Calculated properties

| formula | symmetry | system | method | remark | result |
|---|---|---|---|---|---|
| WCrB2 | I41md | - | r²SCAN | - | density of states at the Fermi energy including spin-orbit interaction 0.44 per eV per atom; cohesive energy per atom with spin-orbit coupling (SOC) 6.26 eV atom⁻¹ |
| CaAg₂NpCl₈ (calcium silver neptunium chloride) | P2/m, No. 10 | - | r²SCAN+rVV10 | - | mean Bader atomic volume of silver 19.4 Å^3; mean Bader atomic volume of calcium 13.3 Å^3; mean Bader atomic volume of neptunium 18.5 Å^3; mean Bader atomic volume of chlorine 30.7 Å^3 |
| rhodochrosite (manganese carbonate) | - | - | r²SCAN+U | - | electron density-of-states effective mass 1.8 m_e; 300 K effective density of conduction-band states NC 5.8e+19 per cm³; energy separation to the next conduction band of the same spin 0.22 eV; effective mass of a hole (m*h) 3.8 m_e; hole DOS effective mass 8.3 m_e; effective density of states in the valence band at 300 K 6e+20 per cm³ |
| Br₂Fe₂OS₂Sr₂ | I4/mmm, No. 139 | - | GGA-PBEsol | - | average volume per atom 19.4 Å^3/atom |
| intermetallic ScNiZn₁₁ | C2/m, No. 12 | - | r²SCAN | - | interband part of Im ε(ω) at a photon energy of 0.5 eV 106; interband part of Im ε(ω) at a photon energy of 0.75 eV 55; interband part of Im ε(ω) at a photon energy of 1 eV 38; interband part of Im ε(ω) at a photon energy of 1.25 eV 29; interband part of Im ε(ω) at a photon energy of 1.5 eV 22; interband part of Im ε(ω) at a photon energy of 2 eV 21 |
| MgIn₂I₆ (magnesium indium iodide) | R3, No. 146 | - | r²SCAN+rVV10 | - | formation enthalpy -0.75 eV atom⁻¹ |
| C16H20N8O8Zn | P-1 | - | r²SCAN+SOC | - | Eg (r2SCAN+SOC) 3.17 eV |
| C12H11N3OS | P-1 | - | r²SCAN+rVV10 shifted to the HSE06 gap | - | static index of refraction (electronic only) 1.95; electronic contribution to the dielectric constant 3.81; n at 589 nm 2.11; Δn (long-wavelength limit) 0.640; Δn(589 nm) 0.902; direct optical absorption onset E_onset at 1 μm⁻¹ 2.97 eV |
| intermetallic NiIr₂Zn₄ | I4/mmm, No. 139 | - | r²SCAN | - | mean Bader charge on nickel atoms -0.10 e; mean Bader charge on iridium atoms -0.88 e; mean Bader charge on zinc atoms 0.46 e |
| intermetallic Li₂Mg₃Pt₂Ga | P-4m2, No. 115 | - | r²SCAN | - | nearest-neighbour Li–Ga distance 2.67 Å; nearest-neighbour Li–Mg distance 2.67 Å; nearest-neighbour Mg–Pt distance 2.68 Å |
| CSi₇ | Pm, No. 6 | on the lattice of Ge7C | HSE | doubtful | calculated minimum direct band gap 0.202 eV |
| Y₃CuO₆ (yttrium copper oxide) | P-1, No. 2 | vanadium incorporated on the Cu sublattice | r²SCAN with HSE06 band edges | further charges may be stable | zero-phonon line for hole capture in charge state +1 1.19 eV; lattice relaxation energy for hole capture by the +1 charge state 0.63 eV; classical barrier for nonradiative hole capture in charge state +1 0.12 eV; peak photon energy emitted if hole capture by the +1 charge state is radiative 0.55 eV |
| ordered In₀.₇₅Al₀.₂₅P | P-43m, No. 215 | - | r²SCAN+SOC | - | S_undoped(900 K) with DOS scattering -891 μV K⁻¹ |
| Sr₃VO₅ (strontium vanadium oxide) | Imma, No. 74 | - | r²SCAN+U | the magnetic order is undecided | maximum on-site magnetic moment 0.73 μ_B; magnetization 0.08 T; energy advantage of parallel spin alignment over the best alternative arrangement 0.0 meV per magnetic atom |
| amorphous C50H31Si19 at 1.668 g/cm³ | - | - | r²SCAN+rVV10 | a learned potential made the glass | Cahill-Pohl minimum thermal conductivity at 300 K 1.3 W/(m·K); Cahill-Pohl lower limit to the thermal conductivity at high T 1.6 W/(m·K); compressional wave velocity 6.85 km s⁻¹; transverse sound velocity 4.04 km s⁻¹ |
| C10H7N5O2 | Cc | - | r²SCAN+rVV10 | - | mean Bader atomic volume of carbon 9.5 Å^3; mean Bader atomic volume of hydrogen 5.0 Å^3; mean Bader atomic volume of oxygen 16.2 Å^3; mean Bader atomic volume of nitrogen 14.0 Å^3 |